DFT results

MnCeO<sub>3</sub> (space group No. 62); PBE; conventional cell volume: 244.8 Å³; number of atoms in the cell: 20